{"formula": "ThPtSi", "sg": "I41md", "xc": "DFT-r2SCAN", "total magnetic moment per formula unit [μB]": 0.00}
{"formula": "Cu₅₆Au₁₂Si₉", "sg": "R3̄, rhombohedral", "xc": "DFT-r2SCAN", "total magnetic moment per formula unit [μB]": 0.00}